Computed values

According to r2SCAN, the (110) surface plane of rock-salt thorium monocarbide (terminated by a half-occupied layer of ThC over ThC) has a surface energy of 1.32 J/m².

According to SG4, ordered Zr0.25Ti0.75Si (Cm, no. 8) (+2% uniaxial strain along [100], other dimensions held) has a density of states within about 0.2 eV of the Fermi level of 0.380 states/eV per atom, an energy relative to the unstrained cell of 3.825 meV/atom and a uniaxial stress, positive in tension of 4.260 GPa.

At the HSE06 + spin-orbit coupling level, hole carriers in lanthanum fluoride (Pmmn, no. 59) shows a highest power factor over relaxation time (300 K) of 12 ×10¹⁰ W/(m K² s), a highest power factor over relaxation time (600 K) of 27 ×10¹⁰ W/(m K² s) and a highest power factor over relaxation time (900 K) of 36 ×10¹⁰ W/(m K² s).

At the MS-PBEl level, YTlGeI6 (P312, no. 149) shows a formation energy of -0.94 eV per atom.